Calculated properties

Within HSE, KYMnWO6 (space group No. 4) is found to have a unit cell volume (20 atoms) of 270.4 Å³ and a volume per atom of 13.52 Å³.

Within r2SCAN+D4, Al4TeSeS2Br4 (space group P1) is found to have a cell volume V (12 atoms) of 346.5 Å³.

LaPdAuSn (space group No. 164) was studied in r²SCAN, where its unit cell volume equals 185.4 Å³ and its number of formula units Z equals 2.

MgZnAsH (space group No. 166) was studied in r²SCAN, where its cell volume V (hexagonal axes) equals 369.0 Å³ and its number of atoms in the cell equals 24.

Ni2Al9 (space group P21/c) was studied in r²SCAN, where its conventional cell volume (22 atoms) equals 326.7 Å³.

Within GGA-PBEsol, Cd5S4Se (space group No. 82) is found to have a unit cell volume of 504.8 Å³ and a number of formula units Z of 2.

Pd5Ag3Au4 (space group No. 25) was studied in r²SCAN, where its unit cell volume equals 195.7 Å³, its number of formula units Z equals 1 and its volume per atom equals 16.31 Å³.

Within r2SCAN+rVV10, GdHg2 (space group No. 191) is found to have a volume of the conventional unit cell (Z = 1) of 70.71 Å³.

Within r²SCAN, TaWCr2 (space group No. 225) is found to have a cell volume (16 atoms) of 225.6 Å³.

Within r²SCAN, Sr4Bi2O (space group I4/mmm) is found to have a unit cell volume of 444.1 Å³ and a number of atoms in the cell of 14.

W2Ru2Cu3Ni (space group No. 69) was studied in MACE-MPA-0 (machine-learned potential), where its conventional cell volume (Z = 4) equals 424.7 Å³.

LiTlO2 (space group No. 166) was studied in r²SCAN, where its volume of the conventional unit cell (hexagonal axes, Z = 3) equals 142.8 Å³ and its volume per atom equals 11.90 Å³.

Within PET-OMat-S (machine-learned potential), Cd2Co3O5 (space group No. 119) is found to have a volume of the conventional unit cell (Z = 2) of 280.1 Å³.

Within PET-OMAD-S (machine-learned potential), CsTlCl3 (space group Fm-3m) is found to have a volume of the conventional unit cell of 1343 Å³ and a number of atoms in the cell of 40.

Within r2SCAN+U, CoPtF6 (space group No. 163) is found to have a unit-cell volume (16 atoms) of 192.2 Å³.

Within GFN1-xTB (tight binding), ordered Si0.5Sn0.5 (space group No. 21) is found to have a volume of the unit cell of 611.0 Å³, a number of atoms in the cell of 32 and a volume per atom of 19.09 Å³.